| Formula | Symmetry | Functional | Result |
|---|---|---|---|
| Sc3PtN | P4/mmm | DFT-r2SCAN | cell volume (5 atoms) 81.35 Å³ |
| RbTh2Se6 | Immm | DFT-r2SCAN | cell volume (18 atoms) 541.3 Å³ |
| CuAu-ordered CuInS2 | P-4m2 | DFT-r2SCAN | cell volume (Z = 1) 84.87 Å³ |
| Ba2GaTaO6 | Fm-3m | PBE0 | cell volume 521.6 Å³; number of formula units Z 4 |